| Crystal | Space group | Method | Largest atomic moment [μB] | Magnetisation [T] | Lead of parallel spins over the best other order [meV per magnetic atom] |
|---|---|---|---|---|---|
| NaLiMo2O4 | C2/m | r2SCAN+U | 1.71 | 0.00 | -163 |
| KV3O7 | Pmmn | r2SCAN+U | 0.67 | 0.00 | -1.4 |
| Ag$_{2}$GeMnTe$_{4}$ | I-42m | r2SCAN | 4.39 | 0.00 | -13 |
| F$_{4}$FeLi$_{2}$ | I4$_{1}$/amd | r2SCAN+U | 3.36 | 0.00 | -4 |
| Mg$_{2}$MnO$_{6}$Sn | P-1 | r2SCAN+U+rVV10 | 2.62 | 0.00 | -1 |